DFT results

With r2SCAN with spin–orbit coupling, we obtain for electrons in tetragonal Ba₂TeF₂ (No. 139) a thermopower S with 1e+18 carriers/cm³ at 900 K of -611 uV/K, a thermopower S with 1e+19 carriers/cm³ at 900 K of -414 uV/K, a thermopower S with 1e+20 carriers/cm³ at 900 K of -226 uV/K and a thermopower S with 1e+21 carriers/cm³ at 900 K of -93 uV/K.
Calculations on electrons in trigonal CaAl₁₂Si₄O₂₇ (No. 147) with r2SCAN with spin–orbit coupling yield a thermopower S with 1e+18 carriers/cm³ at 900 K of -530 uV/K, a thermopower S with 1e+19 carriers/cm³ at 900 K of -333 uV/K, a thermopower S with 1e+20 carriers/cm³ at 900 K of -150 uV/K and a thermopower S with 1e+21 carriers/cm³ at 900 K of -29 uV/K.
Calculations on holes in rhombohedral La₂GeI₂ (No. 166) with r2SCAN with spin–orbit coupling (remark: The undoped crystal's own electrons and holes change the coefficient by 10 μV/K or more up to 10¹⁹ per cm³ at 600 K and up to 10²⁰ at 900 K, and the second set's often at heavier doping and lower temperature too. Those values, of which some even have their sign reversed, hang on the gap, and on giving electrons and holes the same relaxation time. r2SCAN usually makes a gap too narrow. HSE06 gives these bands a gap of 0.60 eV) yield a thermopower S with 1e+18 carriers/cm³ at 900 K of -205 uV/K, a thermopower S with 1e+19 carriers/cm³ at 900 K of -132 uV/K, a thermopower S with 1e+20 carriers/cm³ at 900 K of 292 uV/K and a thermopower S with 1e+21 carriers/cm³ at 900 K of 192 uV/K.
Calculations on electrons in Ba2GeSe4 (P21/m) with HSE06 with spin–orbit coupling yield a thermopower S with 1e+18 carriers/cm³ at 900 K of -625 uV/K, a thermopower S with 1e+19 carriers/cm³ at 900 K of -428 uV/K, a thermopower S with 1e+20 carriers/cm³ at 900 K of -238 uV/K and a thermopower S with 1e+21 carriers/cm³ at 900 K of -76 uV/K.
With r2SCAN with spin–orbit coupling, we obtain for holes in rhombohedral dilead trioxide (No. 148) a thermopower S with 1e+18 carriers/cm³ at 900 K of 766 uV/K, a thermopower S with 1e+19 carriers/cm³ at 900 K of 568 uV/K, a thermopower S with 1e+20 carriers/cm³ at 900 K of 369 uV/K and a thermopower S with 1e+21 carriers/cm³ at 900 K of 171 uV/K.
Calculations on holes in LaOBr (P4/nmm) with r2SCAN with spin–orbit coupling yield a thermopower S with 1e+18 carriers/cm³ at 900 K of 779 uV/K, a thermopower S with 1e+19 carriers/cm³ at 900 K of 581 uV/K, a thermopower S with 1e+20 carriers/cm³ at 900 K of 384 uV/K and a thermopower S with 1e+21 carriers/cm³ at 900 K of 197 uV/K.
With HSE06 with spin–orbit coupling, we obtain for holes in orthorhombic magnesium diselenite (No. 60) a thermopower S with 1e+18 carriers/cm³ at 900 K of 690 uV/K, a thermopower S with 1e+19 carriers/cm³ at 900 K of 492 uV/K, a thermopower S with 1e+20 carriers/cm³ at 900 K of 296 uV/K and a thermopower S with 1e+21 carriers/cm³ at 900 K of 117 uV/K.
Calculations on holes in Mg3Zr2TiN6 (C2/m) with r2SCAN with spin–orbit coupling (remark: The undoped crystal's own electrons and holes change the coefficient by 10 μV/K or more up to 10¹⁸ per cm³ at 900 K, and the second set's often at heavier doping and lower temperature too. Those values hang on the gap, and on giving electrons and holes the same relaxation time. r2SCAN usually makes a gap too narrow. HSE06 gives these bands a gap of 1.72 eV) yield a thermopower S with 1e+18 carriers/cm³ at 900 K of 638 uV/K, a thermopower S with 1e+19 carriers/cm³ at 900 K of 548 uV/K, a thermopower S with 1e+20 carriers/cm³ at 900 K of 354 uV/K and a thermopower S with 1e+21 carriers/cm³ at 900 K of 171 uV/K.
Calculations on electrons in orthorhombic osmium diboride (No. 59) with HSE06 with spin–orbit coupling yield a thermopower S with 1e+18 carriers/cm³ at 900 K of -1 uV/K, a thermopower S with 1e+19 carriers/cm³ at 900 K of -1 uV/K, a thermopower S with 1e+20 carriers/cm³ at 900 K of -1 uV/K and a thermopower S with 1e+21 carriers/cm³ at 900 K of -3 uV/K.
Calculations on electrons in orthorhombic calcium scandium oxide (No. 62) with HSE06 with spin–orbit coupling yield a thermopower S with 1e+18 carriers/cm³ at 900 K of -642 uV/K, a thermopower S with 1e+19 carriers/cm³ at 900 K of -444 uV/K, a thermopower S with 1e+20 carriers/cm³ at 900 K of -250 uV/K and a thermopower S with 1e+21 carriers/cm³ at 900 K of -88 uV/K.
Calculations on electrons in GeO (Pbcm) with r2SCAN with spin–orbit coupling yield a thermopower S with 1e+18 carriers/cm³ at 900 K of -683 uV/K, a thermopower S with 1e+19 carriers/cm³ at 900 K of -485 uV/K, a thermopower S with 1e+20 carriers/cm³ at 900 K of -291 uV/K and a thermopower S with 1e+21 carriers/cm³ at 900 K of -126 uV/K.
With HSE06 with spin–orbit coupling, we obtain for electrons in InGa2As3 (Cc) a thermopower S with 1e+18 carriers/cm³ at 900 K of -280 uV/K and a thermopower S with 1e+19 carriers/cm³ at 900 K of -126 uV/K.
With HSE06 with spin–orbit coupling, we obtain for electrons in cubic Ca₆HfS₈ (No. 225) a thermopower S with 1e+18 carriers/cm³ at 900 K of -679 uV/K, a thermopower S with 1e+19 carriers/cm³ at 900 K of -481 uV/K, a thermopower S with 1e+20 carriers/cm³ at 900 K of -287 uV/K and a thermopower S with 1e+21 carriers/cm³ at 900 K of -115 uV/K.
Calculations on electrons in monoclinic RbBiSiS₄ (No. 14) with r2SCAN with spin–orbit coupling yield a thermopower S with 1e+18 carriers/cm³ at 900 K of -665 uV/K, a thermopower S with 1e+19 carriers/cm³ at 900 K of -467 uV/K, a thermopower S with 1e+20 carriers/cm³ at 900 K of -270 uV/K and a thermopower S with 1e+21 carriers/cm³ at 900 K of -83 uV/K.
Calculations on holes in orthorhombic BaUSi₂O₈ (No. 63) with HSE06 with spin–orbit coupling (remark: The holes are so heavy that they may hop rather than move in bands, which the calculation assumes) yield a thermopower S with 1e+18 carriers/cm³ at 900 K of 815 uV/K, a thermopower S with 1e+19 carriers/cm³ at 900 K of 616 uV/K, a thermopower S with 1e+20 carriers/cm³ at 900 K of 418 uV/K and a thermopower S with 1e+21 carriers/cm³ at 900 K of 218 uV/K.
With HSE06 with spin–orbit coupling, we obtain for electrons in monoclinic SrY₂F₈ (No. 12) a thermopower S with 1e+18 carriers/cm³ at 900 K of -628 uV/K, a thermopower S with 1e+19 carriers/cm³ at 900 K of -430 uV/K, a thermopower S with 1e+20 carriers/cm³ at 900 K of -239 uV/K and a thermopower S with 1e+21 carriers/cm³ at 900 K of -90 uV/K.
With r2SCAN with spin–orbit coupling, we obtain for electrons in beta-SrSi2 (I41/amd) (remark: The undoped crystal's own electrons and holes change the coefficient by 10 μV/K or more up to 10²¹ per cm³ at 300 K, up to 10²¹ at 600 K and up to 10²¹ at 900 K, and the second set's often at heavier doping and lower temperature too. Those values hang on the overlap, and on giving electrons and holes the same relaxation time. r2SCAN can close a real gap. HSE06 gives these bands no gap) a thermopower S with 1e+18 carriers/cm³ at 900 K of -3 uV/K, a thermopower S with 1e+19 carriers/cm³ at 900 K of -3 uV/K, a thermopower S with 1e+20 carriers/cm³ at 900 K of -3 uV/K and a thermopower S with 1e+21 carriers/cm³ at 900 K of -4 uV/K.
Calculations on holes in CsTmS2 (R-3m) with HSE06 yield a thermopower S with 1e+18 carriers/cm³ at 900 K of 741 uV/K, a thermopower S with 1e+19 carriers/cm³ at 900 K of 543 uV/K, a thermopower S with 1e+20 carriers/cm³ at 900 K of 348 uV/K and a thermopower S with 1e+21 carriers/cm³ at 900 K of 175 uV/K.
Calculations on holes in rhombohedral Ba₂SrWO₆ (No. 148) with HSE06 with spin–orbit coupling yield a thermopower S with 1e+18 carriers/cm³ at 900 K of 880 uV/K, a thermopower S with 1e+19 carriers/cm³ at 900 K of 682 uV/K, a thermopower S with 1e+20 carriers/cm³ at 900 K of 484 uV/K and a thermopower S with 1e+21 carriers/cm³ at 900 K of 285 uV/K.
With HSE06 with spin–orbit coupling, we obtain for electrons in monoclinic NH₄BAsO₄F (No. 9) a thermopower S with 1e+18 carriers/cm³ at 900 K of -578 uV/K, a thermopower S with 1e+19 carriers/cm³ at 900 K of -381 uV/K, a thermopower S with 1e+20 carriers/cm³ at 900 K of -192 uV/K and a thermopower S with 1e+21 carriers/cm³ at 900 K of -57 uV/K.
Calculations on holes in Wadsley–Roth Nb₉O₂₁(PO₄) (No. 82) with HSE06 with spin–orbit coupling yield a thermopower S with 1e+18 carriers/cm³ at 900 K of 773 uV/K, a thermopower S with 1e+19 carriers/cm³ at 900 K of 575 uV/K, a thermopower S with 1e+20 carriers/cm³ at 900 K of 377 uV/K and a thermopower S with 1e+21 carriers/cm³ at 900 K of 187 uV/K.
With HSE06 with spin–orbit coupling, we obtain for electrons in PbS (Cmcm) a thermopower S with 1e+18 carriers/cm³ at 900 K of -674 uV/K, a thermopower S with 1e+19 carriers/cm³ at 900 K of -477 uV/K, a thermopower S with 1e+20 carriers/cm³ at 900 K of -287 uV/K and a thermopower S with 1e+21 carriers/cm³ at 900 K of -120 uV/K.
Calculations on holes in monoclinic Mg₂TaN₃ (No. 12) with r2SCAN with spin–orbit coupling yield a thermopower S with 1e+18 carriers/cm³ at 900 K of 736 uV/K, a thermopower S with 1e+19 carriers/cm³ at 900 K of 539 uV/K, a thermopower S with 1e+20 carriers/cm³ at 900 K of 346 uV/K and a thermopower S with 1e+21 carriers/cm³ at 900 K of 174 uV/K.
Calculations on holes in rhombohedral SrZr₄(AsO₄)₆ (No. 148) with HSE06 with spin–orbit coupling (remark: The holes are so heavy that they may hop rather than move in bands, which the calculation assumes) yield a thermopower S with 1e+18 carriers/cm³ at 900 K of 857 uV/K, a thermopower S with 1e+19 carriers/cm³ at 900 K of 659 uV/K, a thermopower S with 1e+20 carriers/cm³ at 900 K of 460 uV/K and a thermopower S with 1e+21 carriers/cm³ at 900 K of 263 uV/K.
Calculations on electrons in orthorhombic silicon diarsenide with r2SCAN with spin–orbit coupling yield a thermopower S with 1e+18 carriers/cm³ at 900 K of -673 uV/K, a thermopower S with 1e+19 carriers/cm³ at 900 K of -481 uV/K, a thermopower S with 1e+20 carriers/cm³ at 900 K of -292 uV/K and a thermopower S with 1e+21 carriers/cm³ at 900 K of -136 uV/K.
With r2SCAN with spin–orbit coupling, we obtain for electrons in monoclinic Th₂Re₂Si₂C (No. 12) (remark: The undoped crystal's own electrons and holes change the coefficient by 10 μV/K or more up to 10²¹ per cm³ at 300 K, up to 10²¹ at 600 K and up to 10²¹ at 900 K, and the second set's often at heavier doping and lower temperature too. Those values hang on the overlap, and on giving electrons and holes the same relaxation time. r2SCAN can close a real gap. HSE06 gives these bands no gap) a thermopower S with 1e+18 carriers/cm³ at 900 K of -7 uV/K, a thermopower S with 1e+19 carriers/cm³ at 900 K of -7 uV/K, a thermopower S with 1e+20 carriers/cm³ at 900 K of -10 uV/K and a thermopower S with 1e+21 carriers/cm³ at 900 K of -31 uV/K.
With r2SCAN with spin–orbit coupling, we obtain for holes in MgHgSn2As4 (I-4) (remark: The undoped crystal's own electrons and holes change the coefficient by 10 μV/K or more up to 10¹⁸ per cm³ at 300 K, up to 10¹⁹ at 600 K and up to 10²⁰ at 900 K, and the second set's often at heavier doping and lower temperature too. Those values, of which some even have their sign reversed, hang on the gap, and on giving electrons and holes the same relaxation time. r2SCAN usually makes a gap too narrow. HSE06 gives these bands a gap of 0.41 eV) a thermopower S with 1e+18 carriers/cm³ at 900 K of -66 uV/K, a thermopower S with 1e+19 carriers/cm³ at 900 K of 86 uV/K, a thermopower S with 1e+20 carriers/cm³ at 900 K of 255 uV/K and a thermopower S with 1e+21 carriers/cm³ at 900 K of 118 uV/K.
Calculations on electrons in tetragonal Be₂TeSe (No. 115) with HSE06 with spin–orbit coupling yield a thermopower S with 1e+18 carriers/cm³ at 900 K of -543 uV/K, a thermopower S with 1e+19 carriers/cm³ at 900 K of -349 uV/K and a thermopower S with 1e+20 carriers/cm³ at 900 K of -182 uV/K.
Calculations on holes in Ag2S (Cmcm) with HSE06 with spin–orbit coupling yield a thermopower S with 1e+18 carriers/cm³ at 900 K of 770 uV/K, a thermopower S with 1e+19 carriers/cm³ at 900 K of 572 uV/K, a thermopower S with 1e+20 carriers/cm³ at 900 K of 375 uV/K and a thermopower S with 1e+21 carriers/cm³ at 900 K of 187 uV/K.
With r2SCAN with spin–orbit coupling, we obtain for electrons in rhombohedral Sr₂AgO₂F (No. 166) a thermopower S with 1e+18 carriers/cm³ at 900 K of -620 uV/K, a thermopower S with 1e+19 carriers/cm³ at 900 K of -423 uV/K, a thermopower S with 1e+20 carriers/cm³ at 900 K of -233 uV/K and a thermopower S with 1e+21 carriers/cm³ at 900 K of -94 uV/K.
Calculations on electrons in orthorhombic Sr₃InP₃ (No. 62) with r2SCAN with spin–orbit coupling yield a thermopower S with 1e+18 carriers/cm³ at 900 K of -579 uV/K, a thermopower S with 1e+19 carriers/cm³ at 900 K of -387 uV/K, a thermopower S with 1e+20 carriers/cm³ at 900 K of -198 uV/K and a thermopower S with 1e+21 carriers/cm³ at 900 K of -47 uV/K.
Calculations on electrons in tetragonal Ag₆SiO₄(SO₄) (No. 141) with HSE06 with spin–orbit coupling yield a thermopower S with 1e+18 carriers/cm³ at 900 K of -512 uV/K, a thermopower S with 1e+19 carriers/cm³ at 900 K of -380 uV/K, a thermopower S with 1e+20 carriers/cm³ at 900 K of -193 uV/K and a thermopower S with 1e+21 carriers/cm³ at 900 K of -58 uV/K.